Crystal; Symmetry; Theory; Result
yttrium copper sulfide Y₅CuS₄; C2/m; DFT-r2SCAN; "mean Bader charge (Y) 1.73 e; mean Bader charge (Cu) -2.04 e; mean Bader charge (S) -1.65 e"
Y₂InSn intermetallic; P2₁/m; DFT-r2SCAN; "mean Bader charge (Y) 1.55 e; mean Bader charge (In) -1.42 e; mean Bader charge (Sn) -1.69 e"
rubidium potassium copper arsenide Rb₃K₂CuAs₂; R3̄m; r2SCAN+rVV10; "mean Bader charge (Rb) 0.70 e; mean Bader charge (K) 0.72 e; mean Bader charge (Cu) -0.24 e; mean Bader charge (As) -1.64 e"
sodium gallium chromium fluoride Na₂GaCrF₈; Cmmm; r2SCAN+U; "mean Bader charge (Na) 0.91 e; mean Bader charge (Ga) 2.19 e; mean Bader charge (Cr) 2.07 e; mean Bader charge (F) -0.76 e"
thallium zinc chromium chloride TlZnCrCl₆; P312; r2SCAN+U+rVV10; "mean Bader charge (Tl) 0.80 e; mean Bader charge (Zn) 1.23 e; mean Bader charge (Cr) 1.67 e; mean Bader charge (Cl) -0.62 e"
Rh₄SiAs₃; Pm; DFT-r2SCAN; "mean Bader charge (Rh) -0.27 e; mean Bader charge (Si) 0.83 e; mean Bader charge (As) 0.09 e"
RhPdZn₂ intermetallic; P4/mmm; DFT-r2SCAN; "mean Bader charge (Rh) -0.52 e; mean Bader charge (Pd) -0.43 e; mean Bader charge (Zn) 0.47 e"
PtCu3; I4/mmm; DFT-r2SCAN; "mean Bader charge (Pt) -0.69 e; mean Bader charge (Cu) 0.23 e"
In2SnSbTe4; P2/m; r2SCAN+rVV10; "mean Bader charge (In) 0.61 e; mean Bader charge (Sn) 0.67 e; mean Bader charge (Sb) 0.52 e; mean Bader charge (Te) -0.60 e"
YRhGa3; Pm-3m; DFT-r2SCAN; "mean Bader charge (Y) 1.60 e; mean Bader charge (Rh) -1.07 e; mean Bader charge (Ga) -0.18 e"
YZr2Ga2; P4/mbm; DFT-r2SCAN; "mean Bader charge (Y) 1.31 e; mean Bader charge (Zr) 0.95 e; mean Bader charge (Ga) -1.61 e"
magnesium cadmium sulfide MgCd₂S₃; Cmc2₁; DFT-r2SCAN; "mean Bader charge (Mg) 1.68 e; mean Bader charge (Cd) 0.95 e; mean Bader charge (S) -1.19 e"
sodium tin oxide Na₆SnO₅; I4mm; DFT-r2SCAN; "mean Bader charge (Na) 0.84 e; mean Bader charge (Sn) 2.36 e; mean Bader charge (O) -1.48 e"
LaRh₆Si₃Sb; P6̄m2; DFT-r2SCAN; "mean Bader charge (La) 1.59 e; mean Bader charge (Rh) -0.62 e; mean Bader charge (Si) 0.50 e; mean Bader charge (Sb) 0.66 e"
manganese cobalt germanide MnCo₅Ge₃; P6₃/mcm; DFT-r2SCAN; "mean Bader charge (Mn) 0.61 e; mean Bader charge (Co) -0.09 e; mean Bader charge (Ge) -0.06 e"
Ta₁₄WMo intermetallic; P4/mmm; DFT-r2SCAN; "mean Bader charge (Ta) 0.11 e; mean Bader charge (W) -0.90 e; mean Bader charge (Mo) -0.58 e"